With r2SCAN, we obtain for trigonal LaHfSbO6 (space group P-31c, #163) (at T = 600 K) a lattice thermal conductivity (a) of 3.2 W/(m K), a lattice thermal conductivity (b) of 3.2 W/(m K) and a lattice thermal conductivity (c) of 2.4 W/(m K).
Calculations on rhombohedral LaYCl6 (space group R-3, #148) with r2SCAN+rVV10 yield a field gradient Vzz (Cl) of 5.31 ×10²¹ V/m², a field gradient's asymmetry (Cl) of 0.35, a quadrupole coupling size (Cl) of 10.5 MHz and a highest NQR line (Cl) of 5.35 MHz.